Calculated properties

Calculations on Sc<sub>8</sub>Si<sub>3</sub>AsTe<sub>4</sub> (space group R-3m) with DFT-r2SCAN yield an energy above hull of 25 meV/atom, a cohesive energy of 4.84 eV/atom, a states at Fermi level of 0.21 per eV per atom, an unenhanced Sommerfeld coefficient of 8.0 mJ/(mol K²), a density of 4.63 g/cm³ and a formation energy with spin-orbit coupling of -1.196 eV/atom.
Calculations on LaCu<sub>4</sub>Sb<sub>3</sub> (space group P4/mmm) with DFT-r2SCAN yield an energy above hull of 131 meV/atom, a cohesive energy of 3.68 eV/atom, a states at Fermi level of 0.19 per eV per atom, an unenhanced Sommerfeld coefficient of 3.52 mJ/(mol K²), a density of 7.64 g/cm³ and a formation energy with spin-orbit coupling of -0.283 eV/atom.
Calculations on La<sub>4</sub>MgAg<sub>5</sub> (space group P4/mmm) with DFT-r2SCAN yield an energy above hull of 60 meV/atom, a cohesive energy of 3.40 eV/atom, a states at Fermi level of 0.87 per eV per atom, an unenhanced Sommerfeld coefficient of 20.5 mJ/(mol K²) and a density of 7.18 g/cm³.
With DFT-r2SCAN, we obtain for Y<sub>5</sub>Ir<sub>19</sub>Si<sub>12</sub> (space group P-62m) an energy above hull of 0.0 meV/atom, a cohesive energy of 6.93 eV/atom, a states at Fermi level of 0.25 per eV per atom, an unenhanced Sommerfeld coefficient of 21.2 mJ/(mol K²), a density of 13.19 g/cm³ and a formation energy with spin-orbit coupling of -1.015 eV/atom.